{"formula": "tetragonal YLaSi", "sg": "I4/mmm, tetragonal", "xc": "DFT-r2SCAN", "absorption of a small sphere in water (400 to 700 nm) [μm²/μm³]": 17, "absorption of a small sphere in water (700 to 1350 nm) [μm²/μm³]": 5.1}
{"formula": "orthorhombic GaZnRuNi", "sg": "Pmmm, orthorhombic", "xc": "DFT-r2SCAN", "absorption of a small sphere in water (400 to 700 nm) [μm²/μm³]": 17, "absorption of a small sphere in water (700 to 1350 nm) [μm²/μm³]": 6.0}
{"formula": "monoclinic IrLaCaGe₂", "sg": "C2/m, monoclinic", "xc": "DFT-r2SCAN", "absorption of a small sphere in water (400 to 700 nm) [μm²/μm³]": 16, "absorption of a small sphere in water (700 to 1350 nm) [μm²/μm³]": 6.6}
{"formula": "YPtIn2", "sg": "Cmcm", "xc": "DFT-r2SCAN", "absorption of a small sphere in water (400 to 700 nm) [μm²/μm³]": 16, "absorption of a small sphere in water (700 to 1350 nm) [μm²/μm³]": 5.2}
{"formula": "A7 P", "sg": "R-3m", "xc": "r2SCAN+rVV10", "absorption of a small sphere in water (400 to 700 nm) [μm²/μm³]": 7.4, "absorption of a small sphere in water (700 to 1350 nm) [μm²/μm³]": 2.4}
{"formula": "tetragonal Ag₂K₃Br₇", "sg": "I4/mmm, tetragonal", "xc": "r2SCAN+rVV10", "absorption of a small sphere in water (400 to 700 nm) [μm²/μm³]": 11, "absorption of a small sphere in water (700 to 1350 nm) [μm²/μm³]": 33}
{"formula": "tetragonal Ta₂ZrN", "sg": "P4/nmm, tetragonal", "xc": "DFT-r2SCAN", "absorption of a small sphere in water (400 to 700 nm) [μm²/μm³]": 20, "absorption of a small sphere in water (700 to 1350 nm) [μm²/μm³]": 4.2}
{"formula": "monoclinic NiSe₂Br", "sg": "C2/m, monoclinic", "xc": "r2SCAN+rVV10", "absorption of a small sphere in water (400 to 700 nm) [μm²/μm³]": 22, "absorption of a small sphere in water (700 to 1350 nm) [μm²/μm³]": 4.7}
{"formula": "orthorhombic Sn₂In₃", "sg": "Immm, orthorhombic", "xc": "DFT-r2SCAN", "absorption of a small sphere in water (400 to 700 nm) [μm²/μm³]": 4.5, "absorption of a small sphere in water (700 to 1350 nm) [μm²/μm³]": 1.4}
{"formula": "cubic SnIrZr₆", "sg": "Pm3̄, cubic", "xc": "DFT-r2SCAN", "absorption of a small sphere in water (400 to 700 nm) [μm²/μm³]": 15, "absorption of a small sphere in water (700 to 1350 nm) [μm²/μm³]": 3.3}
{"formula": "tetragonal Ir₂MgY₃", "sg": "P4/mmm, tetragonal", "xc": "DFT-r2SCAN", "absorption of a small sphere in water (400 to 700 nm) [μm²/μm³]": 23, "absorption of a small sphere in water (700 to 1350 nm) [μm²/μm³]": 6.8}
{"formula": "tetragonal Al₂GaAg₉", "sg": "P4/mmm, tetragonal", "xc": "DFT-r2SCAN", "absorption of a small sphere in water (400 to 700 nm) [μm²/μm³]": 26, "absorption of a small sphere in water (700 to 1350 nm) [μm²/μm³]": 2.0}
{"formula": "orthorhombic AlZnCa", "sg": "Pnma, orthorhombic", "xc": "DFT-r2SCAN", "absorption of a small sphere in water (400 to 700 nm) [μm²/μm³]": 16, "absorption of a small sphere in water (700 to 1350 nm) [μm²/μm³]": 4.9}
{"formula": "orthorhombic GaMoSc", "sg": "Imma, orthorhombic", "xc": "DFT-r2SCAN", "absorption of a small sphere in water (400 to 700 nm) [μm²/μm³]": 15, "absorption of a small sphere in water (700 to 1350 nm) [μm²/μm³]": 4.7}
{"formula": "MoFeB2", "sg": "Amm2", "xc": "DFT-r2SCAN", "absorption of a small sphere in water (400 to 700 nm) [μm²/μm³]": 14, "absorption of a small sphere in water (700 to 1350 nm) [μm²/μm³]": 4.0}
{"formula": "monoclinic GeIrTe₄", "sg": "C2/m, monoclinic", "xc": "r2SCAN+rVV10", "absorption of a small sphere in water (400 to 700 nm) [μm²/μm³]": 14, "absorption of a small sphere in water (700 to 1350 nm) [μm²/μm³]": 4.3}
{"formula": "orthorhombic CuSc₃Si₂", "sg": "Pnma, orthorhombic", "xc": "DFT-r2SCAN", "absorption of a small sphere in water (400 to 700 nm) [μm²/μm³]": 19, "absorption of a small sphere in water (700 to 1350 nm) [μm²/μm³]": 4.7}
{"formula": "orthorhombic RhMg₂Sc₃", "sg": "Cmmm, orthorhombic", "xc": "DFT-r2SCAN", "absorption of a small sphere in water (400 to 700 nm) [μm²/μm³]": 23, "absorption of a small sphere in water (700 to 1350 nm) [μm²/μm³]": 5.8}
{"formula": "Ta2CN", "sg": "P4/mmm", "xc": "DFT-r2SCAN", "absorption of a small sphere in water (400 to 700 nm) [μm²/μm³]": 28, "absorption of a small sphere in water (700 to 1350 nm) [μm²/μm³]": 1.4}
{"formula": "tetragonal ordered BaIn₀.₅Ga₁.₅Al₂", "sg": "P4̄m2, tetragonal", "xc": "DFT-r2SCAN", "absorption of a small sphere in water (400 to 700 nm) [μm²/μm³]": 10, "absorption of a small sphere in water (700 to 1350 nm) [μm²/μm³]": 4.7}
{"formula": "hexagonal Ru₅Ta", "sg": "P6̄2m, hexagonal", "xc": "DFT-r2SCAN", "absorption of a small sphere in water (400 to 700 nm) [μm²/μm³]": 8.1, "absorption of a small sphere in water (700 to 1350 nm) [μm²/μm³]": 2.2}
{"formula": "tetragonal NiScSb₂", "sg": "P4/nmm, tetragonal", "xc": "DFT-r2SCAN", "absorption of a small sphere in water (400 to 700 nm) [μm²/μm³]": 16, "absorption of a small sphere in water (700 to 1350 nm) [μm²/μm³]": 5.5}
{"formula": "Ca2Ni2Al3", "sg": "C2/m", "xc": "DFT-r2SCAN", "absorption of a small sphere in water (400 to 700 nm) [μm²/μm³]": 21, "absorption of a small sphere in water (700 to 1350 nm) [μm²/μm³]": 6.9}
{"formula": "tetragonal CuRhHf₂", "sg": "P4/mmm, tetragonal", "xc": "DFT-r2SCAN", "absorption of a small sphere in water (400 to 700 nm) [μm²/μm³]": 22, "absorption of a small sphere in water (700 to 1350 nm) [μm²/μm³]": 5.6}
{"formula": "orthorhombic Co₂ScSi₄", "sg": "Pnma, orthorhombic", "xc": "DFT-r2SCAN", "absorption of a small sphere in water (400 to 700 nm) [μm²/μm³]": 10, "absorption of a small sphere in water (700 to 1350 nm) [μm²/μm³]": 5.3}
{"formula": "monoclinic Zr₂Hf₃Sb₂", "sg": "C2/m, monoclinic", "xc": "DFT-r2SCAN", "absorption of a small sphere in water (400 to 700 nm) [μm²/μm³]": 14, "absorption of a small sphere in water (700 to 1350 nm) [μm²/μm³]": 5.4}
{"formula": "cubic Ag₅Y", "sg": "F4̄3m, cubic", "xc": "DFT-r2SCAN", "absorption of a small sphere in water (400 to 700 nm) [μm²/μm³]": 27, "absorption of a small sphere in water (700 to 1350 nm) [μm²/μm³]": 5.6}
{"formula": "K", "sg": "Im-3m", "xc": "DFT-r2SCAN", "absorption of a small sphere in water (400 to 700 nm) [μm²/μm³]": 89, "absorption of a small sphere in water (700 to 1350 nm) [μm²/μm³]": 11}
{"formula": "hexagonal TiPo", "sg": "P6₃/mmc, hexagonal", "xc": "DFT-r2SCAN", "absorption of a small sphere in water (400 to 700 nm) [μm²/μm³]": 11, "absorption of a small sphere in water (700 to 1350 nm) [μm²/μm³]": 7.5}
{"formula": "Mg3Au2Zn", "sg": "P4/mmm", "xc": "DFT-r2SCAN", "absorption of a small sphere in water (400 to 700 nm) [μm²/μm³]": 6.8, "absorption of a small sphere in water (700 to 1350 nm) [μm²/μm³]": 1.5}
{"formula": "SrMg2Al", "sg": "Cmcm", "xc": "DFT-r2SCAN", "absorption of a small sphere in water (400 to 700 nm) [μm²/μm³]": 16, "absorption of a small sphere in water (700 to 1350 nm) [μm²/μm³]": 3.7}
{"formula": "tetragonal AlPtLaN", "sg": "P4/nmm, tetragonal", "xc": "DFT-r2SCAN", "absorption of a small sphere in water (400 to 700 nm) [μm²/μm³]": 17, "absorption of a small sphere in water (700 to 1350 nm) [μm²/μm³]": 15}